SnZn2SiO6 in R3 by PBE -> conventional cell volume (hexagonal axes) 320.3 Å³, number of formula units Z 3
SnVRh2 in I4/mmm by PBEsol -> conventional cell volume (8 atoms) 118.4 Å³
Li2HgBi in F-43m by PET-OMat-S (machine-learned potential) -> conventional cell volume (16 atoms) 370.3 Å³
CdMg2Cl6 in P-31m by r2SCAN+rVV10 -> conventional cell volume (9 atoms) 205.4 Å³
Cd5Mg2S7 in R3m by PBEsol -> conventional cell volume (hexagonal axes, Z = 3) 1011 Å³
PtTiSSe3 in Pm by HSE06+D3(BJ) -> conventional cell volume 116.4 Å³, number of atoms in the cell 6
KCaI3 (potassium calcium iodide) in Cmcm by HSE06 -> conventional cell volume (20 atoms) 828.2 Å³
AlB4N5 in I-4 by PBEsol -> conventional cell volume (20 atoms) 133.6 Å³
PbIn2I6 in R3 by vdW-DF3-opt2 -> conventional cell volume (hexagonal axes) 1101 Å³, number of formula units Z 3
Pd2AsTe in P-6m2 by PBEsol -> conventional cell volume (Z = 1) 76.46 Å³
RhV3Hf2 in R-3m by r²SCAN -> conventional cell volume (hexagonal axes, Z = 3) 290.0 Å³, volume per atom 16.11 Å³
YWN3 in Cmcm by r²SCAN -> conventional cell volume (Z = 4) 272.6 Å³, volume per atom 13.63 Å³
Cd5SnO6 in P31m by MACE-MPA-0 (machine-learned potential) -> conventional cell volume (12 atoms) 208.3 Å³
Al4InN2Sb3 in R3m by SOGGA11 -> conventional cell volume (hexagonal axes) 653.9 Å³, number of formula units Z 3
In6Ni4Dy in I-42m by r²SCAN -> conventional cell volume 417.1 Å³, number of formula units Z 2
B2 AgMg in Pm-3m by PET-MAD-S 1.6 (machine-learned potential) -> conventional cell volume (Z = 1) 35.94 Å³
NiLaO6Cl in P312 by HISS (remark: not the ground state) -> conventional cell volume (9 atoms) 104.6 Å³
CsAgC2 in P4/mmm by r²SCAN -> conventional cell volume 121.7 Å³, number of formula units Z 1
Al4IrCaSi2 in P4/mmm by r²SCAN -> conventional cell volume (Z = 1) 143.6 Å³
fluorite-type magnesium fluoride by PET-OMAD-S (machine-learned potential) -> conventional cell volume (Z = 4) 120.1 Å³
Sn3HfS8 in R-3m by BLYP -> conventional cell volume (hexagonal axes, Z = 3) 956.6 Å³, volume per atom 26.57 Å³
Al2ZnNiZr2 in C2/m by PBE -> conventional cell volume (12 atoms) 204.3 Å³
NpCaNa2F8 in I-4m2 by r2SCAN+U -> conventional cell volume 323.0 Å³, number of atoms in the cell 24
Hf2CSb in R-3m by PBEsol -> conventional cell volume (hexagonal axes, Z = 3) 206.1 Å³